Task: estimate the DFT (PBEsol) result for tetragonal Pt2USi2 (P4/nmm).
Answer: net magnetic moment 0.00 μB per formula unit

Q: What does r2SCAN meta-GGA give for YSc6Mg (P-6m2)?
A: The total spin moment per formula unit is 5.29 μB.

Task: estimate the r2SCAN meta-GGA result for Be2Ge2AsP3 (C2).
Answer: total magnetic moment 0.00 μB/formula unit

Task: estimate the r2SCAN+rVV10 result for tetragonal HgHf (P4/nmm).
Answer: total magnetic moment per formula unit 0.00 μB

Task: estimate the r2SCAN meta-GGA result for tetragonal MnMgN2 (I4_1/amd).
Answer: magnetic moment 3.0 μB per formula unit

Q: What does r2SCAN+U give for monoclinic VFeZnO4 (C2/m)?
A: The net moment is 3.00 μB/formula unit.

Q: What does PBE+U give for NaCoCrO4 (Pmmn) (remark: another spin order may be lower)?
A: The total magnetic moment per formula unit is 2.00 μB.

Q: What does r2SCAN+rVV10 give for B1 yttrium nitride?
A: The total magnetic moment is 0.00 μB per formula unit.